[r2SCAN+rVV10] Cs₃Y₂BiSe₆ (space group C2/m): mean Bader charge (Cs) = 0.77 e, mean Bader charge (Y) = 1.98 e, mean Bader charge (Bi) = 1.20 e, mean Bader charge (Se) = -1.25 e
[r2SCAN meta-GGA] GdCuSi (space group P6₃/mmc): mean Bader charge (Gd) = 1.61 e, mean Bader charge (Cu) = -0.62 e, mean Bader charge (Si) = -0.99 e
[r2SCAN meta-GGA] Hf₆MnCo₅ (space group Cmmm): mean Bader charge (Hf) = 1.33 e, mean Bader charge (Mn) = -1.26 e, mean Bader charge (Co) = -1.35 e
[r2SCAN meta-GGA] VW₄Ir₅ (space group P4/mmm): mean Bader charge (V) = 1.19 e, mean Bader charge (W) = 0.91 e, mean Bader charge (Ir) = -0.97 e
[r2SCAN+U] Tl₃MoF₆ (space group R-3m): mean Bader charge (Tl) = 0.85 e, mean Bader charge (Mo) = 2.14 e, mean Bader charge (F) = -0.78 e
[r2SCAN+U] Li3Cr2O5 (space group P-1): mean Bader charge (Li) = 0.90 e, mean Bader charge (Cr) = 1.93 e, mean Bader charge (O) = -1.31 e
[r2SCAN+rVV10] BaSbP (space group P2₁/m): mean Bader charge (Ba) = 1.31 e, mean Bader charge (Sb) = -0.48 e, mean Bader charge (P) = -0.83 e
[r2SCAN meta-GGA] CsAuO2 (space group Cmcm): mean Bader charge (Cs) = 0.88 e, mean Bader charge (Au) = 1.06 e, mean Bader charge (O) = -0.97 e
[r2SCAN+U] CuRh3O6 (space group Cmmm): mean Bader charge (Cu) = 1.19 e, mean Bader charge (Rh) = 1.46 e, mean Bader charge (O) = -0.93 e
[r2SCAN meta-GGA] La2Ir3Al9 (space group C2/c): mean Bader charge (La) = 1.27 e, mean Bader charge (Ir) = -4.70 e, mean Bader charge (Al) = 1.29 e
[r2SCAN meta-GGA] HfRhSn (space group P-62c): mean Bader charge (Hf) = 1.65 e, mean Bader charge (Rh) = -1.53 e, mean Bader charge (Sn) = -0.12 e
[r2SCAN+rVV10] Rb₃SrCd₂Cl₉ (space group P-3m1): mean Bader charge (Rb) = 0.90 e, mean Bader charge (Sr) = 1.60 e, mean Bader charge (Cd) = 1.24 e, mean Bader charge (Cl) = -0.75 e
[r2SCAN+U] tetratitanium heptaoxide (space group P1): mean Bader charge (Ti) = 2.23 e, mean Bader charge (O) = -1.28 e
[r2SCAN meta-GGA] Mg4RhPt3 (space group I4/mmm): mean Bader charge (Mg) = 1.62 e, mean Bader charge (Rh) = -1.31 e, mean Bader charge (Pt) = -1.72 e
[r2SCAN meta-GGA] Sc₆Pt₅In (space group Cmmm): mean Bader charge (Sc) = 1.64 e, mean Bader charge (Pt) = -1.86 e, mean Bader charge (In) = -0.54 e
[r2SCAN meta-GGA] MgAuZn₂ (space group I-4m2): mean Bader charge (Mg) = 1.61 e, mean Bader charge (Au) = -1.49 e, mean Bader charge (Zn) = -0.06 e
[r2SCAN+U] CuP₂TeO₈ (space group P2₁/m): mean Bader charge (Cu) = 1.35 e, mean Bader charge (P) = 3.88 e, mean Bader charge (Te) = 2.59 e, mean Bader charge (O) = -1.46 e
[r2SCAN+rVV10] Bi₅Se₅S₂ (space group C2/m): mean Bader charge (Bi) = 1.15 e, mean Bader charge (Se) = -0.79 e, mean Bader charge (S) = -0.90 e
[r2SCAN meta-GGA] Hf₃Mn (space group Immm): mean Bader charge (Hf) = 0.56 e, mean Bader charge (Mn) = -1.68 e
[r2SCAN meta-GGA] MgNbPt6 (space group P4/mmm): mean Bader charge (Mg) = 1.65 e, mean Bader charge (Nb) = 1.76 e, mean Bader charge (Pt) = -0.57 e
[r2SCAN meta-GGA] K6TeO6 (space group R-3): mean Bader charge (K) = 0.81 e, mean Bader charge (Te) = 3.27 e, mean Bader charge (O) = -1.36 e
[r2SCAN meta-GGA] Ba3Cu6Ga5 (space group Immm): mean Bader charge (Ba) = 1.13 e, mean Bader charge (Cu) = -0.32 e, mean Bader charge (Ga) = -0.30 e
[r2SCAN+U] kaliochalcite (KCu₂H₃S₂O₁₀): mean Bader charge (K) = 0.89 e, mean Bader charge (Cu) = 1.33 e, mean Bader charge (H) = 0.65 e, mean Bader charge (S) = 4.08 e, mean Bader charge (O) = -1.37 e
[r2SCAN meta-GGA] zinc-blende cadmium monosulfide: mean Bader charge (Cd) = 0.94 e, mean Bader charge (S) = -0.94 e